Calculated properties

Q: What does r²SCAN give for CaPrAlO4 in Cmcm?
A: The crystal density is 5.44 g/cm³ and the energy relative to competing phases is 25 meV/atom.

Q: What does r2SCAN+U give for sodium nickel oxide in C2/m?
A: The crystal density is 4.77 g/cm³ and the energy relative to competing phases is 7 meV/atom.
When NaNiO2 (monoclinic low-temperature form, C2/m) is measured, the density is 4.72 g/cm³.

Q: What does r²SCAN give for B19 MoIr?
A: The crystal density is 16.24 g/cm³, the energy relative to competing phases is -70 meV/atom, the E_coh per atom is 6.70 eV per atom and the density of states at the Fermi energy is 0.65 per eV per atom.

Q: What does HSE give for BaAu2Te2 in I4/mmm?
A: The crystal density is 9.145 g/cm³, the mean NN distance is 3.025 angstrom, the lattice parameter a is 4.411 angstrom, the unit-cell parameter c is 14.68 angstrom and the mean distance d_avg of the 8 nearest atoms from the Au site is 2.999 angstrom.

Q: What does r²SCAN give for Fe4Ga in I4/m (remark: elastically unstable)?
A: The crystal density is 7.98 g/cm³.

Task: estimate the r2SCAN+rVV10 result for AlGeTe in R-3m.
Answer: crystal density 4.47 g/cm³, energy relative to competing phases -27 meV/atom and E_coh per atom 3.77 eV per atom

Task: estimate the r²SCAN result for MnP-type iridium monosilicide in Pnma.
Answer: crystal density 12.95 g/cm³, energy relative to competing phases -28 meV/atom, E_coh per atom 6.63 eV per atom and density of states at the Fermi energy 0.35 per eV per atom
Experiment gives IrSi (Pnma) a density of 13.065 g/cm³ (X-ray).

Task: estimate the r2SCAN+rVV10 result for glassy bismuth aluminum zirconium oxide (Bi0.52Al0.32Zr0.16O1.58) (remark: a learned potential made the glass).
Answer: mass per unit volume 6.775 g/cm³, E 73.654 GPa, average number of nearest neighbors per cation 5.096, average bond length 2.119 angstrom and formation energy per atom (E_form) -2.317 eV per atom

Q: What does r2SCAN+D4 give for Nb2IrS7 in C2/m?
A: The crystal density is 5.33 g/cm³ and the energy relative to competing phases is 27 meV/atom.

Q: What does optB86b-vdW give for Ge2Te3 in P-3m1?
A: The crystal density is 6.40 g/cm³, the energy relative to competing phases is 45 meV/atom and the density of states at the Fermi energy is 0.45 per eV per atom.

Q: What does r²SCAN give for Ba2CaMnSe4 in P2_1/m?
A: The crystal density is 4.76 g/cm³, the energy relative to competing phases is 31 meV/atom and the E_coh per atom is 4.44 eV per atom.

Task: estimate the r2SCAN+rVV10 result for glassy silicon titanium zinc oxide (Si0.75Ti0.19Zn0.06O1.94) (remark: a learned potential made the glass).
Answer: mass per unit volume 2.577 g/cm³, E 66.833 GPa, average number of nearest neighbors per cation 4.123, average bond length 1.688 angstrom and formation energy per atom (E_form) -2.955 eV per atom

Task: estimate the r²SCAN result for ZnInGaSn in F-43m (remark: elastically unstable).
Answer: crystal density 6.98 g/cm³

Q: What does r²SCAN give for In2W2O5 in P-1?
A: The crystal density is 7.76 g/cm³, the energy relative to competing phases is 104 meV/atom, the E_coh per atom is 5.53 eV per atom and the density of states at the Fermi energy is 0.30 per eV per atom.

Q: What does r²SCAN give for Tb3Ni4Si4 in Immm?
A: The crystal density is 7.51 g/cm³, the energy relative to competing phases is -1 meV/atom and the density of states at the Fermi energy is 0.62 per eV per atom.

Task: estimate the r²SCAN result for amorphous Fe79W13Ta8 (remark: a learned potential made the glass).
Answer: mass per unit volume 10.594 g/cm³, average coordination number Z 12.71, average bond length 2.653 angstrom and formation energy per atom (E_form) 0.209 eV per atom

Q: What does r²SCAN give for Ta3SiC2 in P6_3/mmc?
A: The crystal density is 12.88 g/cm³, the energy relative to competing phases is 76 meV/atom, the E_coh per atom is 7.84 eV per atom and the density of states at the Fermi energy is 0.48 per eV per atom.

Q: What does HSE give for Ga4NbVP2O16 in I-4?
A: The crystal density is 2.825 g/cm³, the mean NN distance is 1.667 angstrom, the lattice parameter a is 7.433 angstrom, the unit-cell parameter c is 15.76 angstrom, the mean V–neighbor distance (4 nearest neighbors) is 1.691 angstrom and the mean Nb–neighbor distance (4 nearest neighbors) is 1.822 angstrom.

Q: What does r²SCAN give for V3Ge in P4/mmm?
A: The crystal density is 6.97 g/cm³.

Q: What does r²SCAN give for L21 Au2HfIn?
A: The crystal density is 14.93 g/cm³, the energy relative to competing phases is 66 meV/atom, the E_coh per atom is 4.34 eV per atom and the density of states at the Fermi energy is 0.27 per eV per atom.

Task: estimate the r²SCAN result for Fe2MnGe in F-43m.
Answer: crystal density 7.87 g/cm³

Q: What does r²SCAN give for Al25Si4 in I-43m?
A: The crystal density is 2.77 g/cm³, the energy relative to competing phases is 152 meV/atom, the E_coh per atom is 3.60 eV per atom and the density of states at the Fermi energy is 0.41 per eV per atom.

Task: estimate the r²SCAN result for SrLaSn6 in R-3m.
Answer: crystal density 6.87 g/cm³, energy relative to competing phases 46 meV/atom, E_coh per atom 3.59 eV per atom and density of states at the Fermi energy 0.53 per eV per atom

Task: estimate the r2SCAN+rVV10 result for Zn2InGaO5 in P6_3/mmc.
Answer: crystal density 6.27 g/cm³, energy relative to competing phases 17 meV/atom and E_coh per atom 4.46 eV per atom